Within BLYP, a neutral Sn vacancy (10-fold site) in MgYSn2 [I-42m] (32-atom cell) is found to have an electronic density of states near the Fermi level (within about 0.4 eV) of 0.383 states/eV per atom.
LaAuZn2Si [Imm2] was studied in rSCAN, where its calculated band gap equals 0.00 eV.